When TaWAl [Fmm2, orthorhombic] is calculated with hybrid DFT (HSE06), the unit cell volume is 589.9 Å³ and the number of formula units Z is 12.
We ran DFT (LDA) on SnSi2Ge [Cm, monoclinic] and found that its unit cell volume is 369.0 Å³, its number of atoms in the cell is 16 and its volume per atom is 23.06 Å³.
We ran DFT (r2SCAN) on Sc5As4Se [I4/m, tetragonal] and found that its unit cell volume is 409.6 Å³ and its number of atoms in the cell is 20.
We ran optB88-vdW on Sr2ZrNbO6 [P4/mmm, tetragonal] and found that its unit cell volume (Z = 1) is 140.1 Å³.
We ran DFT (PBE) on InGa3N2As2 [Pm] and found that its unit cell volume is 147.8 Å³ and its number of formula units Z is 1.
We ran DFT (r2SCAN) on SrCaAs2P4 [P1] and found that its unit cell volume (8 atoms) is 181.7 Å³.
We ran DFT (LDA) on YIr4In [F-43m] and found that its unit cell volume is 406.1 Å³, its number of atoms in the cell is 24 and its volume per atom is 16.92 Å³.
When ScCuGe [P63mc] is calculated with DFT (r2SCAN), the unit cell volume is 97.74 Å³, the number of atoms in the cell is 6 and the volume per atom is 16.29 Å³.
We ran PET-MAD-S 1.6 (machine-learned potential) on CaHgF4 [Cmmm, orthorhombic] and found that its unit cell volume (12 atoms) is 195.6 Å³ and its volume per atom is 16.30 Å³.
We ran DFT (r2SCAN) on AuPbSb [F-43m, cubic] and found that its unit cell volume (12 atoms) is 329.8 Å³.
We ran DFT (r2SCAN) on BaRhGeSi2 [I4mm, tetragonal] and found that its unit cell volume (10 atoms) is 200.1 Å³.
We ran TM on Cd5SnS5Te [P3m1, trigonal] and found that its unit cell volume (12 atoms) is 264.9 Å³.
We ran DFT (r2SCAN) on GdTaIr2Sb2 [I-42d, tetragonal] and found that its unit cell volume (Z = 4) is 518.9 Å³.
We ran PET-OMAD-S (machine-learned potential) on delta-TiH2 and found that its unit cell volume (12 atoms) is 83.71 Å³ and its volume per atom is 6.976 Å³.
We ran PBE+D3(BJ) on LiGaSe2 [P-6m2, hexagonal] and found that its unit cell volume (Z = 2) is 191.8 Å³.
We ran RPBE on Pt3Ni3Pb2 [P-4m2, tetragonal] and found that its unit cell volume is 130.4 Å³ and its number of formula units Z is 1.
We ran r²SCAN+rVV10 on CdH2O2 [P-3m1] and found that its unit cell volume (Z = 1) is 48.57 Å³.
When Co4TiGeO8 [Cm] is calculated with PBE+U, the unit cell volume is 301.6 Å³, the number of atoms in the cell is 28 and the volume per atom is 10.77 Å³.
We ran DFT (PBE) on InGaCdO4 [R3m, rhombohedral] and found that its unit cell volume (hexagonal axes, Z = 3) is 279.7 Å³ and its volume per atom is 13.32 Å³.
When Sc2NiAl4Ge2 [I4/mmm] is calculated with r²SCAN+rVV10, the unit cell volume (Z = 2) is 301.3 Å³ and the volume per atom is 16.74 Å³.
When Na3Pm2AcS6 [C2/m, monoclinic] is calculated with r²SCAN+rVV10, the unit cell volume (24 atoms) is 594.7 Å³ and the volume per atom is 24.78 Å³.
When Ca7Ag16HgTe16 [C2/m] is calculated with HSEsol, the unit cell volume (80 atoms) is 2134 Å³.
When Sc3Sb2Se [Immm] is calculated with r²SCAN+rVV10, the unit cell volume is 282.0 Å³ and the number of formula units Z is 2.
When Sr2HfSnO6 [Fm-3m, cubic] is calculated with DFT (PBE), the unit cell volume is 562.0 Å³ and the number of formula units Z is 4.
When Al3In [Pm-3m, cubic] is calculated with DFT (PBE), the unit cell volume is 77.09 Å³ and the number of atoms in the cell is 4.
We ran DFT (PBEsol) on Ga6AlAs7 [I-4m2, tetragonal] and found that its unit cell volume (Z = 2) is 635.3 Å³.
We ran DFT (PBE) on ScInS3 [Cm, monoclinic] and found that its unit cell volume (20 atoms) is 447.9 Å³.
We ran DFT (r2SCAN) on Zr3BeB5 [P-62m, hexagonal] and found that its unit cell volume is 96.48 Å³ and its number of formula units Z is 1.
We ran r²SCAN+U on Cu5FeO8 [P-1, triclinic] and found that its unit cell volume is 150.8 Å³ and its number of formula units Z is 1.
We ran DFT (r2SCAN) on kesterite Ag2CdSnSe4 and found that its unit cell volume (Z = 2) is 448.8 Å³ and its volume per atom is 28.05 Å³.
We ran r²SCAN+U on ZnMnO3 [R-3, rhombohedral] and found that its unit cell volume (hexagonal axes) is 293.1 Å³ and its number of formula units Z is 6.
When β-GaS [P63/mmc, hexagonal] is calculated with revPBE (remark: it relaxed far from the starting structure), the unit cell volume is 240.2 Å³, the number of formula units Z is 4 and the volume per atom is 30.02 Å³.